DFT results

DFT-PBEsol run on V6Cr5In [Immm] (remark: doubtful: the average over energy may be far from the value at the Fermi level itself, and can even change the other way) finished: DOS within ~0.4 eV of EF = 0.902 states/eV per atom
DFT-PBEsol run on Y₄SnPTe₂ [P2/m, no. 10] finished: DOS within ~0.4 eV of EF = 0.317 states/eV per atom
MS-PBEl run on Nb3WS8 [Cm] finished: DOS within ~0.4 eV of EF = 0.532 states/eV per atom
r²SCAN+rVV10 run on YInSc₂Te₂ [P4mm, no. 99] finished: DOS within ~0.4 eV of EF = 0.824 states/eV per atom
DFT-PBEsol run on TiMoPd₆ [Pmm2, no. 25], neutral vacancy on the Ti sublattice (VTi), 32-atom supercell finished: DOS within ~0.4 eV of EF = 0.712 states/eV per atom
DFT-PBEsol run on Mg₂ZrTaN₄ [P2/m, no. 10] finished: DOS within ~0.4 eV of EF = 0.203 states/eV per atom
DFT (LDA) run on Tl₈Al [C2/m, no. 12] finished: DOS within ~0.4 eV of EF = 0.439 states/eV per atom
DFT-PBEsol run on In2BiSb [P4mm] finished: DOS within ~0.4 eV of EF = 0.355 states/eV per atom, ω_max(Γ) of the simulation cell = 134.6 1/cm, mixing energy relative to InBi and InSb in the P4/nmm structure = 2.155 meV/atom
DFT (LDA) run on Ti3Mo3C4N2 [P4mm] finished: DOS within ~0.4 eV of EF = 0.483 states/eV per atom
DFT-PBEsol run on Mg₄Ag₂Cu [R3̄m, no. 166], Sn on the Mg site (SnMg) (11-fold site), substituted fraction x = 1/16 finished: DOS within ~0.4 eV of EF = 0.328 states/eV per atom
rev-vdW-DF2 run on Hf2RhAu3 [P4mm] finished: DOS within ~0.4 eV of EF = 0.450 states/eV per atom
DFT-r2SCAN run on Co4AsP3Se4 [Cm], on the lattice of Co4AsP3S4 finished: DOS within ~0.4 eV of EF = 0.095 states/eV per atom
DFT-PBEsol run on Ta₃NbV₂C₆ [P4mm, no. 99], neutral vacancy on the vanadium sublattice (v_{V}) (site 2 of 2), 48-atom supercell finished: DOS within ~0.4 eV of EF = 0.375 states/eV per atom
DFT-PBEsol run on Zr₂GaC [R3m, no. 160], Ge on the Ga site (GeGa), substituted fraction x = 1/7 finished: DOS within ~0.4 eV of EF = 0.423 states/eV per atom
BEEF-vdW run on Ba₃Ag₇In₂ [R3̄m, no. 166] finished: DOS within ~0.4 eV of EF = 0.520 states/eV per atom
WC run on RhPb₂ [Cmce, no. 64] finished: DOS within ~0.4 eV of EF = 0.520 states/eV per atom
DFT-PBEsol run on Sc5Ag4In [P4/mmm] finished: DOS within ~0.4 eV of EF = 0.973 states/eV per atom
DFT-PBEsol run on Cr₄Fe₂AlGa [Pmmm, no. 47], 1/1 superlattice finished: DOS within ~0.4 eV of EF = 0.823 states/eV per atom
r²SCAN+SOC run on Zr₄InC₂Se [P6̄m2, no. 187], neutral vacancy on the Zr sublattice (VZr) (site 2 of 2), 32-atom supercell finished: DOS within ~0.4 eV of EF = 0.350 states/eV per atom
DFT-r2SCAN run on fluorite-type CoSi2 [Fm-3m], As substituting for Co, 1 in 8 finished: DOS within ~0.4 eV of EF = 0.208 states/eV per atom
DFT (LDA) run on Sn₇Ge₃PbSi [P3m1, no. 156], at a pressure of 4.5 GPa finished: DOS within ~0.4 eV of EF = 0.065 states/eV per atom
DFT-r2SCAN run on TaVZr₂Se₈ [P1̄, no. 2] finished: DOS within ~0.4 eV of EF = 0.277 states/eV per atom, spin polarisation near the Fermi level = 63.72 %, highest spin moment of any atom = 1.851 μB
DFT-HSE06 run on AlFe9Si6 [P1], middle pair finished: DOS within ~0.4 eV of EF = 0.232 states/eV per atom, spin polarisation near the Fermi level = -21.20 %, highest spin moment of any atom = 2.643 μB
DFT-PBEsol run on NiAs-type IrSn finished: DOS within ~0.4 eV of EF = 0.458 states/eV per atom